Calculated properties

rev-vdW-DF2 gives Pb2CdO2I2 (C2/m) a unit cell volume of 360.6 Å³, a number of formula units Z of 2 and a volume per atom of 25.76 Å³.

DFT-r2SCAN predicts that HfAlC (P63mc) has a unit-cell volume (6 atoms) of 82.32 Å³.

r2SCAN-L predicts that WAl (P4/nmm) has a conventional cell volume of 61.48 Å³ and a number of formula units Z of 2.

DFT-r2SCAN predicts that Li2HgSiSe3Te (Cm) has a cell volume V of 408.7 Å³, a number of formula units Z of 2 and a volume per atom of 25.54 Å³.